{"formula": "Sr2Bi2O2Se3", "sg": "C2/m, No. 12", "xc": "r2SCAN with spin–orbit coupling", "remark": "The undoped crystal's own electrons and holes change the coefficient by 10 μV/K or more up to 10¹⁸ per cm³ at 900 K, and the second set's often at heavier doping and lower temperature too. Those values hang on the gap, and on giving electrons and holes the same relaxation time. r2SCAN usually makes a gap too narrow. HSE06 gives these bands a gap of 1.24 eV", "thermopower S (undoped, best-conducting direction, 600 K) [μV/K]": -368, "thermopower S (undoped, best-conducting direction, 900 K) [μV/K]": -221, "Seebeck coeff. (intrinsic, 2nd most conductive direction, 600 K) [μV/K]": 755, "Seebeck coeff. (intrinsic, 2nd most conductive direction, 900 K) [μV/K]": 582, "Seebeck coeff. (intrinsic, 3rd most conductive direction, 600 K) [μV/K]": 958, "Seebeck coeff. (intrinsic, 3rd most conductive direction, 900 K) [μV/K]": 701}